beryllium tungsten nitride (BeWN2) (space group R3m, no. 160) / DFT (r2SCAN) / mean linear thermal expansion coefficient at room temperature within the full quasi-harmonic approximation (r2SCAN) 5.0 ×10⁻⁶ K⁻¹ / degree of cancellation of the positive thermal expansivity contribution by negative-γ phonon modes at room temperature (r2SCAN meta-GGA) 0.00 %